DFT results

PET-OMat (a learned potential that was trained on PBE), at its own relaxed structure and not DFT's run on rhombohedral ReCl3 (No. 166) finished: unit cell volume (hexagonal axes, 72 atoms) = 2169 Å³, volume per atom = 30.13 Å³
MACE-MPA-0 (machine-learned potential) run on Ba3Au2Hg2As4 (P-3m1) finished: unit cell volume = 311.4 Å³, number of atoms in the cell = 11
r2SCAN+rVV10 run on monoclinic C9H12BNO4 (No. 4) finished: unit cell volume (54 atoms) = 436.9 Å³, volume per atom = 8.090 Å³
PBEsol run on monoclinic RuSi (No. 14) finished: unit cell volume (8 atoms) = 102.2 Å³
r2SCAN+rVV10 run on monoclinic PdGa3(NO2)4(NO3)16 (No. 5) finished: unit cell volume (160 atoms) = 1910 Å³
MACE-MPA-0 (machine-learned potential) run on rhombohedral K4BiAsCl12 (No. 166) finished: unit cell volume (hexagonal axes) = 1721 Å³, number of atoms in the cell = 54, volume per atom = 31.86 Å³
PBEsol run on CaMg2Al2Se6 (P1) finished: unit cell volume = 303.3 Å³, number of atoms in the cell = 11
r²SCAN run on monoclinic TaNb3C4 (No. 12) finished: unit cell volume = 179.6 Å³, number of formula units Z = 2
PET-OMat-S (machine-learned potential) run on trigonal Al3N2P (No. 156) finished: unit cell volume (12 atoms) = 161.0 Å³, volume per atom = 13.42 Å³
PBE run on cubic Cs2PdBr6 (No. 225) finished: unit cell volume (36 atoms) = 1338 Å³, volume per atom = 37.18 Å³
MACE-MPA-0 (machine-learned potential) run on TiTa2C2Si (P-3m1) finished: unit cell volume (Z = 1) = 76.24 Å³
r²SCAN run on tetragonal TaPd6In (No. 123) finished: unit cell volume (8 atoms) = 124.5 Å³
r²SCAN run on tetragonal TbPO4 finished: unit cell volume = 289.4 Å³, number of formula units Z = 4
PBEsol run on MnB4 (Pnnm) finished: unit cell volume = 71.28 Å³, number of atoms in the cell = 10
PET-OMAD-S (machine-learned potential) run on rhombohedral Cd3HgS3Te (No. 160) finished: unit cell volume (hexagonal axes) = 649.1 Å³, number of atoms in the cell = 24, volume per atom = 27.04 Å³
r²SCAN run on AcMgCdAl2 (I-4m2) finished: unit cell volume (10 atoms) = 246.8 Å³